{"compound": "KBi3O4Br2", "space_group": "Amm2, no. 38", "method": "r²SCAN shifted to the HSE06 gap + spin-orbit coupling", "photon energy hν at the 1 per micron onset of direct absorption [eV]": 3.30, "calculated absorption edge offset above E_g [eV]": 0.47, "photon energy hν at the 10 per micron onset of direct absorption [eV]": 3.60, "absorption coefficient at 589 nm from direct transitions [per μm]": 0.00, "ideal solar conversion efficiency of a 0.5 micron thick PV cell without phonon-assisted absorption [%]": 1.9}
{"compound": "neodymium disulfide", "space_group": "P21/c, no. 14", "experiment": "NdS2 (tetragonal): density 5.34 g/cm³", "method": "DFT (r2SCAN)", "remark": "4f levels left out", "E_hull [meV per atom]": 0.0, "crystallographic density D_x [g/cm^3]": 5.20}
{"compound": "amorphous Hf51Ti27Si22 oxide", "method": "r²SCAN+rVV10", "remark": "a learned potential made the glass", "constant-volume specific heat (harmonic approximation, 500 K) [J/(g K)]": 0.454, "constant-volume specific heat (harmonic approximation, 600 K) [J/(g K)]": 0.473}
{"compound": "PtSnSe", "space_group": "R3", "system": "(11-20) surface", "method": "r²SCAN+rVV10", "remark": "may be polar", "surface energy per unit area [J/m²]": 1.41}
{"compound": "EuCuIn4", "space_group": "Cmcm, no. 63", "system": "(010) slab, top layer half a plane of In, then In", "method": "DFT (r2SCAN)", "workfunction [eV]": 4.12}
{"compound": "Rb3Ti2Cl9", "space_group": "Cmc21, no. 36", "method": "r²SCAN+U+rVV10", "fully spin-polarised energy range at the top of the valence band [eV]": 1.79, "CBM offset between the two spin channels [eV]": 0.47}
{"compound": "Sb2C4O5F12", "space_group": "C2/c", "system": "(041) surface", "method": "r²SCAN+D4", "surface energy per unit area [J/m²]": 0.10}
{"compound": "CsKThBr6", "space_group": "P-31c, no. 163", "method": "r²SCAN+rVV10", "hole effective mass in the ab plane [m_0]": 17, "hole effective mass along the c axis [m_0]": 6.5}